Computed values

| Compound | Symmetry | Functional | Result |
|---|---|---|---|
| Ti2Ag3Al3 | Pmmm, no. 47 | r2SCAN | unit-cell volume (Z = 1) 130.8 Å³; volume per atom 16.35 Å³ |
| ordered Hf0.5Ti0.5SiC2 | P3m1, no. 156 | PBEsol | unit cell volume (8 atoms) 98.13 Å³ |